Calculated properties

formula  symmetry  case  functional  remark  result
tetragonal AcTeCl  P4/nmm  -  r2SCAN+rVV10  -  electron occupation of the 6d subshell per actinium atom 1.8; electron occupation of the 5f subshell per actinium atom 0.4; band center ε_5f − E_VBM of occupied Ac states -2.87 eV; electron occupation of the 5s subshell per tellurium atom 1.6; band center ε_5s − E_VBM of occupied Te states -9.86 eV; electron occupation of the 5p subshell per tellurium atom 4.5
orthorhombic Cu3PS4  Pmn21  -  r²SCAN  signs depend on the cell's orientation  r33 2.02 pm/V; r23 -1.44 pm/V; r42 -0.91 pm/V; r51 -0.50 pm/V; r13 -0.48 pm/V
monoclinic InGa3N4  Cm  antisite N on the Ga sublattice (NGa), Wyckoff position 2a at (0.5, 0, 0.5), chemical potentials set by the host's decomposition phases  r2SCAN with HSE06 band edges  further charges may be stable  defect formation energy of the +2 charge state for EF at the valence band edge 4.05 eV; defect formation energy of the +1 charge state for EF at the valence band edge 4.82 eV; defect formation energy of the 0 charge state for EF at the valence band edge 6.31 eV
rhombohedral MgHgO2  R-3m  vacant Hg site (VHg), chemical potentials set by the host's decomposition products  r2SCAN with HSE06 band edges  -  defect formation energy of the +2 charge state for EF at the valence band edge 0.31 eV; defect formation energy of the +1 charge state for EF at the valence band edge 0.65 eV; defect formation energy of the 0 charge state for EF at the valence band edge 2.46 eV; defect formation energy of the -1 charge state for EF at the valence band edge 4.88 eV; defect formation energy of the -2 charge state for EF at the valence band edge 7.43 eV
crystalline Ti3NbN4 in contact with a-Al2O3, with 4.5 O/nm² at the interface  -  -  r²SCAN  a learned potential made the glass; this method failed its lab check  effective workfunction Φ_eff 5.338 eV
trigonal Ba3FeSn2O9  P-3m1  under uniaxial strain of -0.8% in the [11-20] direction  PBEsol+DMFT  -  highest long-lived on-site d-electron moment in the paramagnetic (PM) phase 3.871 Bohr magnetons; maximum short-time (τ = 0) d-shell moment 4.015 Bohr magnetons
tetragonal LaRhP  I41md  -  r²SCAN  -  Vzz at the P nucleus -1.19 ×10²¹ V/m²; ηQ(P) 0.43
orthorhombic BaPdS2  Cmcm  electrons in the conduction band  r2SCAN+SOC  The undoped crystal's own electrons and holes change the coefficient by 10 μV/K or more up to 10¹⁹ per cm³ at 600 K and up to 10²⁰ at 900 K, and the second set's often at heavier doping and lower temperature too. Those values hang on the gap, and on giving electrons and holes the same relaxation time. r2SCAN usually makes a gap too narrow. HSE06 gives these bands a gap of 1.19 eV  thermoelectric power (TEP) at 900 K with doping of 1e+18 per cubic centimetre -118 μV K⁻¹; thermoelectric power (TEP) at 900 K with doping of 1e+19 per cubic centimetre -148 μV K⁻¹; thermoelectric power (TEP) at 900 K with doping of 1e+20 per cubic centimetre -249 μV K⁻¹; thermoelectric power (TEP) at 900 K with doping of 1e+21 per cubic centimetre -139 μV K⁻¹
trigonal CaEu(OH)2Cl2  P3m1  -  r²SCAN  -  electron density-of-states effective mass 0.27 m_0; 300 K effective density of conduction-band states NC 3.5e+18 cm⁻³; E(next same-spin CB) − E(lowest CB) 0.70 eV; absolute energy difference between the majority- and minority-spin conduction band edges 0.16 eV; hole effective mass mh* 21 m_0; hole DOS effective mass 15 m_0
hexagonal Sr6PtSb2  P-62m  -  r2SCAN+rVV10  -  volumetric mass density 5.12 g/cc
hexagonal NbSe  P63/mmc  lattice parameters set to NbS values  r2SCAN+SOC  -  average DOS within approximately ±0.2 eV of the Fermi level 0.581 states/eV per atom; average band velocity magnitude at EF 5.642 10⁵ m/s
beta-Si3N4  -  antisite Si on the N sublattice (SiN)  HSE  -  magnetic moment (q = +2) 1 Bohr magnetons; magnetic moment (q = +1) 0 Bohr magnetons; magnetic moment (q = -1) 0 Bohr magnetons
tetragonal Mo2N  I41/amd  Se in dilute solid solution  r²SCAN  it replaces Mo; with a chemical potential of 0.0 eV for the replaced atom  enthalpy of dissolution of the solute from its elemental form 1.47 eV
Pt2Ag2Au5  P-1  -  r²SCAN  -  single-crystal elastic constant C11 226 GPa; single-crystal elastic constant C12 138 GPa; single-crystal elastic constant C13 130 GPa; single-crystal elastic constant C22 225 GPa; single-crystal elastic constant C23 133 GPa; single-crystal elastic constant C33 224 GPa
orthorhombic SrYAgTeSe2  Cmcm  -  r2SCAN+rVV10 shifted to the HSE06 gap  -  calculated absorption onset relative to the band gap 0.94 eV; direct-transition absorption onset at α = 10 × 10⁴ cm⁻¹ 3.14 eV; 589 nm absorption coefficient due to k-conserving transitions 0.86 per μm; ideal solar cell efficiency for a 0.5 μm thick absorber with direct absorption only 14.3 %
orthorhombic Mg2ReC2  Pnma  -  r²SCAN  -  net magnetization 0.0 Bohr magnetons per atom